DFT results

Task: estimate the r²SCAN result for hexagonal La6PdGa2 [#189].
Answer: elastic constant (C11) 65.6 GPa, elastic constant (C12) 47.6 GPa, elastic constant (C13) 34.4 GPa, elastic constant (C33) 74.7 GPa and elastic constant (C44) 25.8 GPa

Task: estimate the r²SCAN result for monoclinic Zr2O(AsO4)2 [#12].
Answer: elastic constant (C11) 118 GPa, elastic constant (C12) 65.3 GPa, elastic constant (C13) 20.5 GPa, elastic constant (C22) 318 GPa, elastic constant (C23) 49.9 GPa and elastic constant (C33) 126 GPa

Task: estimate the r2SCAN+rVV10 result for orthorhombic Sr4InSnN2 [#38].
Answer: elastic constant (C11) 97.1 GPa, elastic constant (C12) 23.9 GPa, elastic constant (C13) 29.8 GPa, elastic constant (C22) 85.0 GPa, elastic constant (C23) 23.2 GPa and elastic constant (C33) 72.7 GPa

Task: estimate the r²SCAN result for orthorhombic RuPO4 [#63].
Answer: elastic constant (C44) 93.9 GPa, elastic constant (C55) 46.0 GPa and elastic constant (C66) 55.8 GPa

Q: What does PBEsol+U give for cubic FeN [#216]?
A: The elastic constant (C11) is 220 GPa, the elastic constant (C12) is 144 GPa and the elastic constant (C44) is 72.9 GPa.

Q: What does r²SCAN give for Hf6RhIn2 [P-62m]?
A: The elastic constant (C11) is 186 GPa, the elastic constant (C12) is 103 GPa, the elastic constant (C13) is 82.4 GPa, the elastic constant (C33) is 181 GPa and the elastic constant (C44) is 76.1 GPa.

Q: What does r2SCAN+rVV10 give for triclinic YPSe2S2 [#2]?
A: The elastic constant (C24) is -1.3 GPa, the elastic constant (C25) is 1.7 GPa, the elastic constant (C26) is -7.5 GPa, the elastic constant (C34) is 1.6 GPa, the elastic constant (C35) is -2.1 GPa and the elastic constant (C36) is 0.1 GPa.

Task: estimate the r2SCAN+rVV10 result for orthorhombic Mg2MnSe3 [#44].
Answer: elastic constant (C11) 78.5 GPa, elastic constant (C12) 31.6 GPa, elastic constant (C13) 45.9 GPa, elastic constant (C22) 78.8 GPa, elastic constant (C23) 46.3 GPa and elastic constant (C33) 64.6 GPa

Q: What does r²SCAN give for hexagonal LuAl3C3 [#194]?
A: The elastic constant (C11) is 386 GPa, the elastic constant (C12) is 91.2 GPa, the elastic constant (C13) is 67.7 GPa, the elastic constant (C33) is 337 GPa and the elastic constant (C44) is 161 GPa.

Q: What does r²SCAN give for cubic Ni6In2N [#225]?
A: The elastic constant (C11) is 223 GPa, the elastic constant (C12) is 153 GPa and the elastic constant (C44) is 75.8 GPa.

Task: estimate the r²SCAN result for monoclinic Ca2AgScSe4 [#10].
Answer: elastic constant (C11) 106 GPa, elastic constant (C12) 35.3 GPa, elastic constant (C13) 42.1 GPa, elastic constant (C22) 107 GPa, elastic constant (C23) 41.4 GPa and elastic constant (C33) 97.1 GPa

Task: estimate the r²SCAN result for monoclinic BaSn2F10 [#15].
Answer: elastic constant (C11) 64.3 GPa, elastic constant (C12) 15.7 GPa, elastic constant (C13) 37.0 GPa, elastic constant (C22) 48.9 GPa, elastic constant (C23) 26.0 GPa and elastic constant (C33) 42.3 GPa

Q: What does r²SCAN give for monoclinic Y2Mo2Si2C [#12]?
A: The elastic constant (C11) is 267 GPa, the elastic constant (C12) is 126 GPa, the elastic constant (C13) is 80.9 GPa, the elastic constant (C22) is 195 GPa, the elastic constant (C23) is 97.9 GPa and the elastic constant (C33) is 248 GPa.

Q: What does r²SCAN give for BaPdAg2In4 [R-3m]?
A: The elastic constant (C11) is 104 GPa, the elastic constant (C12) is 50.5 GPa, the elastic constant (C13) is 33.1 GPa, the elastic constant (C33) is 71.1 GPa, the elastic constant (C44) is 22.3 GPa and the elastic constant (C14) is -15.0 GPa.

Q: What does r²SCAN give for monoclinic PtTi4S8 [#12]?
A: The elastic constant (C44) is 57.3 GPa, the elastic constant (C55) is 28.5 GPa, the elastic constant (C66) is 21.3 GPa, the elastic constant (C15) is -1.9 GPa, the elastic constant (C25) is -8.5 GPa and the elastic constant (C35) is 6.9 GPa.

Task: estimate the r²SCAN result for orthorhombic Ca2Pd2Au [#71].
Answer: elastic constant (C11) 140 GPa, elastic constant (C12) 92.7 GPa, elastic constant (C13) 36.3 GPa, elastic constant (C22) 122 GPa, elastic constant (C23) 46.0 GPa and elastic constant (C33) 106 GPa

Task: estimate the r2SCAN+rVV10 result for triclinic C10H10O2 [#2].
Answer: elastic constant (C11) 28.2 GPa, elastic constant (C12) 5.0 GPa, elastic constant (C13) 22.6 GPa, elastic constant (C22) 18.8 GPa, elastic constant (C23) 3.9 GPa and elastic constant (C33) 50.1 GPa

Q: What does r²SCAN give for orthorhombic CaIrIn2 [#62]?
A: The elastic constant (C44) is 43.7 GPa, the elastic constant (C55) is 34.1 GPa and the elastic constant (C66) is 55.5 GPa.

Q: What does r²SCAN give for orthorhombic ZrTi3 [#59]?
A: The elastic constant (C11) is 181 GPa, the elastic constant (C12) is 73.3 GPa, the elastic constant (C13) is 78.6 GPa, the elastic constant (C22) is 175 GPa, the elastic constant (C23) is 77.4 GPa and the elastic constant (C33) is 166 GPa.

Task: estimate the r²SCAN result for Mg8RhGa2 [C2/m].
Answer: elastic constant (C46) -3.3 GPa

Task: estimate the r²SCAN result for cubic NiSn2 [#225].
Answer: elastic constant (C11) 160 GPa, elastic constant (C12) 61.8 GPa and elastic constant (C44) 32.1 GPa

Q: What does r2SCAN+rVV10 give for BaSr2CaSe4 [P2/m]?
A: The elastic constant (C11) is 82.5 GPa, the elastic constant (C12) is 24.0 GPa, the elastic constant (C13) is 31.9 GPa, the elastic constant (C22) is 82.3 GPa, the elastic constant (C23) is 32.0 GPa and the elastic constant (C33) is 76.0 GPa.

Task: estimate the r²SCAN result for cubic Pr3Tl [#221].
Answer: elastic constant (C11) 66.4 GPa, elastic constant (C12) 28.5 GPa and elastic constant (C44) 26.2 GPa

Q: What does r²SCAN give for orthorhombic Sc7Ni2S2 [#44]?
A: The elastic constant (C11) is 149 GPa, the elastic constant (C12) is 65.5 GPa, the elastic constant (C13) is 63.6 GPa, the elastic constant (C22) is 165 GPa, the elastic constant (C23) is 52.5 GPa and the elastic constant (C33) is 124 GPa.